First-principles data

compound; space group; theory; result
AgAuBiCu; P3m1, #156; MACE-MPA-0 (machine-learned potential); "cell volume V 82.44 Å³; number of atoms in the cell 4"
MoZn; I4/mmm; PET-OMAD-S (machine-learned potential); "volume of the unit cell (16 atoms) 233.2 Å³; volume per atom 14.57 Å³"
KRb3Al4As4O2; P1; HSE06; "unit cell volume 336.8 Å³; number of formula units Z 1"
NaCl-type HoS; -; r2SCAN; "cell volume V 163.9 Å³; number of formula units Z 4"